Simulation summary

Compound & Space group & Functional & Result \\
\hline
spinel AlV₂O₄ & Fd3̄m & MACE-MPA-0 (machine-learned potential) & conventional cell volume 597.2 Å³; number of formula units Z 8 \\
PtSSe & Cm & rVV10 & conventional cell volume 491.7 Å³; number of formula units Z 8 \\
Hf₆C₅O & C2/m & SevenNet-0 (machine-learned potential) & conventional cell volume (Z = 2) 298.6 Å³ \\
Cs₂AgI₃ & Pnma & r²SCAN+rVV10 & conventional cell volume 1089 Å³; number of formula units Z 4 \\
Be₂C₃ & Pnnm & DFT-r2SCAN & conventional cell volume 81.91 Å³; number of formula units Z 2 \\
SnZrO₃ & Pm3̄m & PET-OMAD-S (machine-learned potential) & conventional cell volume (5 atoms) 70.21 Å³; volume per atom 14.04 Å³ \\
NaScTiPbO₆ & R3 & r²SCAN+rVV10 & conventional cell volume (hexagonal axes) 359.0 Å³; number of formula units Z 3 \\
Sc₃In₂Al₂N₇ & R3̄m & PBE0 & conventional cell volume (hexagonal axes) 451.5 Å³; number of atoms in the cell 42 \\
Cs₂AuI & P4/mmm & DFT (LDA) & conventional cell volume (Z = 1) 144.7 Å³ \\
KGaTe₂ & I4̄2d & DFT-PBEsol & conventional cell volume (16 atoms) 563.4 Å³ \\
SrCu2O3 & Pmmn & DFT-PBEsol & conventional cell volume 156.1 Å³; number of formula units Z 2 \\
YScCu & I4mm & SevenNet-l3i5 (machine-learned potential) & conventional cell volume 135.9 Å³; number of formula units Z 2 \\